Computed values

r2SCAN predicts that Ag6(TeO6)(O2) [R-3, #148] has a unit cell volume (hexagonal axes) of 625.1 Å³ and a number of formula units Z of 3.